Ta₈VGa₂ in C2/m; r2SCAN meta-GGA; mean interband ε2 from 800 to 2500 nm 51
Ti2NiZn in P4mm; r2SCAN meta-GGA; mean interband ε2 from 800 to 2500 nm 29
Ti₄Ru₃Rh in Pmmm; r2SCAN meta-GGA; mean interband ε2 from 800 to 2500 nm 30
BaZn₂In₉ in P6/mmm; r2SCAN meta-GGA; mean interband ε2 from 800 to 2500 nm 71
Hf₄AlSnN₂ in P6̄m2; r2SCAN meta-GGA; mean interband ε2 from 800 to 2500 nm 31
Nb₂Ni₂Pt in P4/mbm; r2SCAN meta-GGA; mean interband ε2 from 800 to 2500 nm 33
LaNiRhSi₂ in P4/nmm; r2SCAN meta-GGA; mean interband ε2 from 800 to 2500 nm 35
YTaN₂ in Pnma; r2SCAN meta-GGA; mean interband ε2 from 800 to 2500 nm 22
TaRuRhPt in Pmmm; r2SCAN meta-GGA; mean interband ε2 from 800 to 2500 nm 30
SrCuAgGe2 in I-4m2; r2SCAN meta-GGA; mean interband ε2 from 800 to 2500 nm 13
TaW₂Mo₅ in I4/mmm; r2SCAN meta-GGA; mean interband ε2 from 800 to 2500 nm 27
Ti₄InGaN₂ in P6̄m2; r2SCAN meta-GGA; mean interband ε2 from 800 to 2500 nm 29